DFT results

## Cu3Si2 (space group R-3m, rhombohedral)
SevenNet-l3i5 (machine-learned potential) results
unit cell volume (hexagonal axes): 186.6 Å³
number of atoms in the cell: 15
volume per atom: 12.44 Å³

## Bi2Pd2Eu (space group P4/nmm, tetragonal)
r²SCAN+rVV10 results
volume of the conventional unit cell: 246.5 Å³
number of formula units Z: 2

## Na3As-type sodium antimonide
SCAN results
conventional cell volume (8 atoms): 230.3 Å³

## potassium cobalt trifluoride (KCoF3) (space group P4/mmm, tetragonal)
r2SCAN meta-GGA results
unit cell volume: 65.61 Å³
number of atoms in the cell: 5